{"compound": "Sc2AgSe", "space_group": "Cmcm", "method": "DFT (r2SCAN)", "energy width ΔE of the hyperbolic window [eV]": 0.00, "average interband ε₂ between 800 and 2500 nm": 30}
{"compound": "SrCuSn3", "space_group": "Cmcm", "method": "DFT (r2SCAN)", "energy width ΔE of the hyperbolic window [eV]": 0.00, "average interband ε₂ between 800 and 2500 nm": 35}
{"compound": "BaPt2Al3", "space_group": "Cmcm", "method": "DFT (r2SCAN)", "energy width ΔE of the hyperbolic window [eV]": 0.00, "average interband ε₂ between 800 and 2500 nm": 36}
{"compound": "NiZr₄C₃", "space_group": "No. 194", "method": "DFT (r2SCAN)", "energy width ΔE of the hyperbolic window [eV]": 0.00, "average interband ε₂ between 800 and 2500 nm": 32}
{"compound": "SmGa6", "space_group": "P4/nbm", "method": "DFT (r2SCAN)", "energy width ΔE of the hyperbolic window [eV]": 0.00, "average interband ε₂ between 800 and 2500 nm": 39}
{"compound": "NiZrP₂", "space_group": "No. 129", "method": "DFT (r2SCAN)", "energy width ΔE of the hyperbolic window [eV]": 0.00, "average interband ε₂ between 800 and 2500 nm": 44}
{"compound": "ZrCaP", "space_group": "No. 129", "method": "DFT (r2SCAN)", "energy width ΔE of the hyperbolic window [eV]": 0.31, "average interband ε₂ between 800 and 2500 nm": 10}
{"compound": "Sr2Ni3Zn2", "space_group": "C2/m", "method": "DFT (r2SCAN)", "energy width ΔE of the hyperbolic window [eV]": 0.00, "average interband ε₂ between 800 and 2500 nm": 33}
{"compound": "Ca2Ag2Au3", "space_group": "C2/m", "method": "DFT (r2SCAN)", "energy width ΔE of the hyperbolic window [eV]": 0.00, "average interband ε₂ between 800 and 2500 nm": 37}
{"compound": "GaCo₂Ca", "space_group": "No. 166", "method": "DFT (r2SCAN)", "energy width ΔE of the hyperbolic window [eV]": 0.69, "average interband ε₂ between 800 and 2500 nm": 12}
{"compound": "Ni₈Ge₂As", "space_group": "No. 71", "method": "DFT (r2SCAN)", "energy width ΔE of the hyperbolic window [eV]": 0.00, "average interband ε₂ between 800 and 2500 nm": 48}
{"compound": "Ga₃Pt₄La₂", "space_group": "No. 64", "method": "DFT (r2SCAN)", "energy width ΔE of the hyperbolic window [eV]": 0.00, "average interband ε₂ between 800 and 2500 nm": 44}
{"compound": "Al₄Zn₃PdCa₂", "space_group": "No. 115", "method": "DFT (r2SCAN)", "energy width ΔE of the hyperbolic window [eV]": 0.00, "average interband ε₂ between 800 and 2500 nm": 26}
{"compound": "La2PdPt4Al3", "space_group": "P-4m2", "method": "DFT (r2SCAN)", "energy width ΔE of the hyperbolic window [eV]": 0.00, "average interband ε₂ between 800 and 2500 nm": 45}
{"compound": "Ni₂ErB₂", "space_group": "No. 15", "method": "DFT (r2SCAN)", "energy width ΔE of the hyperbolic window [eV]": 0.00, "average interband ε₂ between 800 and 2500 nm": 33}
{"compound": "CuMg₄La", "space_group": "No. 189", "method": "DFT (r2SCAN)", "energy width ΔE of the hyperbolic window [eV]": 0.00, "average interband ε₂ between 800 and 2500 nm": 43}
{"compound": "MoHf₂B₂", "space_group": "No. 127", "method": "DFT (r2SCAN)", "energy width ΔE of the hyperbolic window [eV]": 0.00, "average interband ε₂ between 800 and 2500 nm": 31}
{"compound": "Y2CuAl3", "space_group": "P3m1", "method": "DFT (r2SCAN)", "energy width ΔE of the hyperbolic window [eV]": 0.00, "average interband ε₂ between 800 and 2500 nm": 33}
{"compound": "In₂PdIrBa", "space_group": "No. 129", "method": "DFT (r2SCAN)", "energy width ΔE of the hyperbolic window [eV]": 0.00, "average interband ε₂ between 800 and 2500 nm": 31}
{"compound": "VRh3", "space_group": "Pmmn", "method": "DFT (r2SCAN)", "energy width ΔE of the hyperbolic window [eV]": 0.00, "average interband ε₂ between 800 and 2500 nm": 67}
{"compound": "TaFe3B2", "space_group": "P6/mmm", "method": "DFT (r2SCAN)", "energy width ΔE of the hyperbolic window [eV]": 0.00, "average interband ε₂ between 800 and 2500 nm": 58}
{"compound": "Ga₂InLa₈", "space_group": "No. 12", "method": "DFT (r2SCAN)", "energy width ΔE of the hyperbolic window [eV]": 0.00, "average interband ε₂ between 800 and 2500 nm": 50}
{"compound": "Nb2VRu9", "space_group": "P4/mmm", "method": "DFT (r2SCAN)", "energy width ΔE of the hyperbolic window [eV]": 0.00, "average interband ε₂ between 800 and 2500 nm": 60}
{"compound": "Sn₂GaMg₈", "space_group": "No. 12", "method": "DFT (r2SCAN)", "energy width ΔE of the hyperbolic window [eV]": 0.00, "average interband ε₂ between 800 and 2500 nm": 38}
{"compound": "Ga₂Ru₂Y", "space_group": "No. 139", "method": "DFT (r2SCAN)", "energy width ΔE of the hyperbolic window [eV]": 0.00, "average interband ε₂ between 800 and 2500 nm": 31}
{"compound": "ZrPd2Zn2", "space_group": "C2/m", "method": "DFT (r2SCAN)", "energy width ΔE of the hyperbolic window [eV]": 0.00, "average interband ε₂ between 800 and 2500 nm": 30}
{"compound": "Zn₁₅Ru₂La₂", "space_group": "No. 166", "method": "DFT (r2SCAN)", "energy width ΔE of the hyperbolic window [eV]": 0.00, "average interband ε₂ between 800 and 2500 nm": 60}
{"compound": "BaYAg10", "space_group": "Pmmm", "method": "DFT (r2SCAN)", "energy width ΔE of the hyperbolic window [eV]": 0.00, "average interband ε₂ between 800 and 2500 nm": 33}
{"compound": "Hf2ZrSi", "space_group": "Cmcm", "method": "DFT (r2SCAN)", "energy width ΔE of the hyperbolic window [eV]": 0.00, "average interband ε₂ between 800 and 2500 nm": 29}
{"compound": "Ga₄Ir₃RuCa₂", "space_group": "No. 115", "method": "DFT (r2SCAN)", "energy width ΔE of the hyperbolic window [eV]": 0.00, "average interband ε₂ between 800 and 2500 nm": 41}
{"compound": "AuCu₄La₂Ge₃", "space_group": "No. 115", "method": "DFT (r2SCAN)", "energy width ΔE of the hyperbolic window [eV]": 0.00, "average interband ε₂ between 800 and 2500 nm": 35}
{"compound": "D019 Cd₃Mg", "method": "DFT (r2SCAN)", "energy width ΔE of the hyperbolic window [eV]": 0.00, "average interband ε₂ between 800 and 2500 nm": 88}